ordered Cd0.5Zn0.5Te (No. 160), Li substitutional on Cd (Li_Cd); HSE06; (0/-1) CTL above the VBM: 0.06 eV; (0/-1) CTL below the CBM: 1.62 eV
InTe (Pm-3m); r2SCAN+rVV10; volume-specific absorption cross-section σ_abs/V of a small sphere in H₂O (400–700 nm): 13 μm²/μm³; volume-specific absorption cross-section σ_abs/V of a small sphere in H₂O (700–1350 nm): 7.8 μm²/μm³
RbGd2CuSe4 (No. 63); r2SCAN+rVV10; occupation n_4p per Rb atom: 6.0; DOS-weighted average of E − E_VBM over occupied Rb 4p states: -10.75 eV; occupation n_5d per Gd atom: 1.9; occupation n_4f per Gd atom: 7.1; DOS-weighted average of E − E_VBM over occupied Gd 4f states: -5.17 eV; occupation n_3d per Cu atom: 9.7
Sr2Pd3O8 (No. 166), hole carriers; HSE06 + SOC; absolute Seebeck coefficient S(T = 600 K) at doping level N = 1e+18 cm⁻³: 727 μV/K; absolute Seebeck coefficient S(T = 600 K) at doping level N = 1e+19 cm⁻³: 529 μV/K; absolute Seebeck coefficient S(T = 600 K) at doping level N = 1e+20 cm⁻³: 332 μV/K; absolute Seebeck coefficient S(T = 600 K) at doping level N = 1e+21 cm⁻³: 146 μV/K
Cr3Ni12Zn (No. 123); r2SCAN; average Bader charge of Cr: 0.85 e; average Bader charge of Ni: -0.24 e; average Bader charge of Zn: 0.31 e
NbN(10-10) [P-6m2] on top of CuAlO2(01-12) [R-3m]; r2SCAN+rVV10 with HSE06 band edges (remark: this method failed a lab check: a barrier's change between two metals on one substrate); Φ_Bn: 2.53 eV; Φ_Bp: 0.96 eV
La2Mg5Ag3 (No. 36); r2SCAN; number of interstitial electrons per formula unit: 0.13
AlB2-type magnesium diboride, neutral missing Mg atom (v_Mg), magnesium-rich environment; r2SCAN; defect formation enthalpy ΔH_f: 2.66 eV
CoPdPt (Cmcm); r2SCAN; second-order elastic constant C11: 394 GPa; second-order elastic constant C12: 123 GPa; second-order elastic constant C13: 143 GPa; second-order elastic constant C22: 328 GPa; second-order elastic constant C23: 169 GPa; second-order elastic constant C33: 323 GPa
a-O63.64La18.18Si18.18, electrons trapped by the film itself, mean value for the sites sampled; HSE06 (remark: this method missed its lab check; a learned potential made the glass); vertical transition level (-1 → 0) relative to the valence band maximum: 3.81 eV; E_CBM − ε_vert(-1→0): 2.03 eV; vertical transition level (-2 → -1) relative to the valence band maximum: 2.64 eV; E_CBM − ε_vert(-2→-1): 3.19 eV
Li2NaInCl6 (No. 146), -0.8% equibiaxial strain in (10-10); CAM-B3LYP; calculated band gap E_g: 8.11 eV
Mg3N2 (P63/mmc); r2SCAN + SOC; r2SCAN band gap with spin-orbit coupling: 1.93 eV; vs lab value: Mg3N2 (anti-bixbyite, Ia-3): band gap = 2.8 eV
La4Rh3Ga (Pmm2); r2SCAN; bulk resistivity times mean free path along the axis where the product is largest: 34.5 ×10⁻¹⁶ Ω m²
K2Na4Be2O5 (No. 136), missing K atom (v_K); DD-RSH-CAM (remark: further charges may be stable); (0/-1) CTL above the VBM: 2.36 eV; (0/-1) CTL below the CBM: 4.26 eV
1T-NiTe2 (P-3m1); r2SCAN0; magnetization M: 0.11 μ_B/atom
NdHoGeCl2 (No. 156); r2SCAN+rVV10 shifted to the HSE06 gap; static refractive index n(0): 3.50; optical dielectric constant: 12.2; refractive index n (λ = 589 nm): 2.10; long-wavelength refractive-index anisotropy: 1.126; birefringence (λ = 589 nm): 1.361; threshold energy for direct absorption of 1 per micrometer: 0.85 eV